Calculated properties

Task: estimate the r²SCAN result for IrPdPt (P3m1) (remark: metallic, and in good metals electrons carry most of the heat).
Answer: B/G ratio 2.68, compressional wave velocity 4.71 km/s, v_t 2.35 km/s, v_m 2.64 km/s, Debye temperature (Θ_D) 320 K and glass limit of κ_lat 0.87 W/m·K

Q: What does r²SCAN give for Pt2AgGe4 (C2/m) (remark: metallic, and in good metals electrons carry most of the heat)?
A: The B/G ratio is 5.38, the compressional wave velocity is 3.55 km/s, the v_t is 1.37 km/s, the v_m is 1.56 km/s, the Debye temperature (Θ_D) is 175 K and the glass limit of κ_lat is 0.50 W/m·K.

Q: What does r²SCAN give for Mo6PtGe (Pm-3) (remark: metallic, and in good metals electrons carry most of the heat)?
A: The B/G ratio is 2.25, the compressional wave velocity is 6.12 km/s, the v_t is 3.23 km/s, the v_m is 3.61 km/s, the Debye temperature (Θ_D) is 434 K and the glass limit of κ_lat is 1.1 W/m·K.

Task: estimate the r²SCAN result for Zr4SnSb7 (Pm) (remark: metallic, and in good metals electrons carry most of the heat).
Answer: B/G ratio 1.56, compressional wave velocity 4.70 km/s, v_t 2.76 km/s, v_m 3.06 km/s, Debye temperature (Θ_D) 315 K and glass limit of κ_lat 0.68 W/m·K

Q: What does r²SCAN give for Sc2MnAl (P4/mmm) (remark: metallic, and in good metals electrons carry most of the heat)?
A: The B/G ratio is 1.56, the compressional wave velocity is 6.05 km/s, the v_t is 3.56 km/s, the v_m is 3.94 km/s, the Debye temperature (Θ_D) is 437 K and the glass limit of κ_lat is 1.0 W/m·K.

Q: What does r²SCAN give for Ba2AsF7 (C2/c)?
A: The B/G ratio is 1.20, the compressional wave velocity is 2.92 km/s, the v_t is 1.84 km/s, the v_m is 2.02 km/s, the Debye temperature (Θ_D) is 235 K and the glass limit of κ_lat is 0.56 W/m·K.

Task: estimate the r²SCAN result for CdZrF6 (Fm-3m).
Answer: B/G ratio 3.18, compressional wave velocity 5.52 km/s, v_t 2.60 km/s, v_m 2.92 km/s, Debye temperature (Θ_D) 326 K and glass limit of κ_lat 0.84 W/m·K

Q: What does r²SCAN give for Ca2MgGa3 (Cm) (remark: metallic, and in good metals electrons carry most of the heat)?
A: The B/G ratio is 1.47, the compressional wave velocity is 4.87 km/s, the v_t is 2.91 km/s, the v_m is 3.22 km/s, the Debye temperature (Θ_D) is 339 K and the glass limit of κ_lat is 0.75 W/m·K.

Task: estimate the r²SCAN result for AgBi(SO4)2 (R-3).
Answer: B/G ratio 2.61, compressional wave velocity 3.57 km/s, v_t 1.80 km/s, v_m 2.01 km/s, Debye temperature (Θ_D) 255 K and glass limit of κ_lat 0.72 W/m·K

Q: What does r²SCAN give for Sc5RuPt4 (P4/mmm) (remark: metallic, and in good metals electrons carry most of the heat)?
A: The B/G ratio is 3.01, the compressional wave velocity is 4.56 km/s, the v_t is 2.19 km/s, the v_m is 2.46 km/s, the Debye temperature (Θ_D) is 283 K and the glass limit of κ_lat is 0.74 W/m·K.

Q: What does r²SCAN give for TaNb4C5 (Immm) (remark: metallic, and in good metals electrons carry most of the heat)?
A: The B/G ratio is 1.47, the compressional wave velocity is 8.18 km/s, the v_t is 4.89 km/s, the v_m is 5.41 km/s, the Debye temperature (Θ_D) is 720 K and the glass limit of κ_lat is 2.0 W/m·K.

Q: What does r²SCAN give for Bi5In2O12 (C2/m) (remark: metallic, and in good metals electrons carry most of the heat)?
A: The B/G ratio is 3.27, the compressional wave velocity is 4.25 km/s, the v_t is 1.98 km/s, the v_m is 2.23 km/s, the Debye temperature (Θ_D) is 273 K and the glass limit of κ_lat is 0.77 W/m·K.

Q: What does r²SCAN give for LaPt3Ge (P4mm) (remark: metallic, and in good metals electrons carry most of the heat)?
A: The B/G ratio is 2.59, the compressional wave velocity is 3.96 km/s, the v_t is 2.00 km/s, the v_m is 2.24 km/s, the Debye temperature (Θ_D) is 248 K and the glass limit of κ_lat is 0.61 W/m·K.

Q: What does r2SCAN+rVV10 give for C4H6CuN6Na2O4 (P2/c)?
A: The B/G ratio is 1.77, the compressional wave velocity is 4.47 km/s, the v_t is 2.54 km/s, the v_m is 2.82 km/s, the Debye temperature (Θ_D) is 382 K and the glass limit of κ_lat is 1.1 W/m·K.

Q: What does r²SCAN give for Na2ZnGe2S6 (Cc)?
A: The B/G ratio is 1.74, the compressional wave velocity is 3.92 km/s, the v_t is 2.24 km/s, the v_m is 2.49 km/s, the Debye temperature (Θ_D) is 259 K and the glass limit of κ_lat is 0.57 W/m·K.

Task: estimate the r²SCAN result for ZrNi2Rh (P4/mmm) (remark: metallic, and in good metals electrons carry most of the heat).
Answer: B/G ratio 2.05, compressional wave velocity 5.86 km/s, v_t 3.18 km/s, v_m 3.55 km/s, Debye temperature (Θ_D) 442 K and glass limit of κ_lat 1.2 W/m·K

Task: estimate the r2SCAN+rVV10 result for NbMo2Se2S4 (R3m).
Answer: B/G ratio 1.63, compressional wave velocity 4.25 km/s, v_t 2.47 km/s, v_m 2.74 km/s, Debye temperature (Θ_D) 304 K and glass limit of κ_lat 0.71 W/m·K

Q: What does r²SCAN give for Ba2SmCu3O7 (Pmmm) (remark: metallic, and in good metals electrons carry most of the heat)?
A: The B/G ratio is 1.95, the compressional wave velocity is 5.55 km/s, the v_t is 3.06 km/s, the v_m is 3.41 km/s, the Debye temperature (Θ_D) is 427 K and the glass limit of κ_lat is 1.1 W/m·K.

Q: What does r²SCAN give for Ta12WO33 (C2)?
A: The B/G ratio is 2.38, the compressional wave velocity is 6.27 km/s, the v_t is 3.25 km/s, the v_m is 3.64 km/s, the Debye temperature (Θ_D) is 451 K and the glass limit of κ_lat is 1.2 W/m·K.

Task: estimate the r²SCAN result for Sc2Mn2Ge2C (C2/m) (remark: metallic, and in good metals electrons carry most of the heat).
Answer: B/G ratio 1.66, compressional wave velocity 5.79 km/s, v_t 3.34 km/s, v_m 3.71 km/s, Debye temperature (Θ_D) 445 K and glass limit of κ_lat 1.1 W/m·K

Task: estimate the r²SCAN result for Ca4Pd2Al3 (C2/m) (remark: metallic, and in good metals electrons carry most of the heat).
Answer: B/G ratio 2.12, compressional wave velocity 4.37 km/s, v_t 2.35 km/s, v_m 2.63 km/s, Debye temperature (Θ_D) 269 K and glass limit of κ_lat 0.60 W/m·K

Q: What does r²SCAN give for Y3Al4Si2 (P-62m) (remark: metallic, and in good metals electrons carry most of the heat)?
A: The B/G ratio is 1.59, the compressional wave velocity is 6.34 km/s, the v_t is 3.71 km/s, the v_m is 4.11 km/s, the Debye temperature (Θ_D) is 452 K and the glass limit of κ_lat is 1.0 W/m·K.

Q: What does r²SCAN give for La6YIn (P4/mmm) (remark: metallic, and in good metals electrons carry most of the heat)?
A: The B/G ratio is 1.56, the compressional wave velocity is 2.98 km/s, the v_t is 1.75 km/s, the v_m is 1.94 km/s, the Debye temperature (Θ_D) is 176 K and the glass limit of κ_lat is 0.34 W/m·K.

Q: What does r²SCAN give for Ti3NbB4 (Pm) (remark: metallic, and in good metals electrons carry most of the heat)?
A: The B/G ratio is 1.13, the compressional wave velocity is 9.64 km/s, the v_t is 6.15 km/s, the v_m is 6.76 km/s, the Debye temperature (Θ_D) is 910 K and the glass limit of κ_lat is 2.5 W/m·K.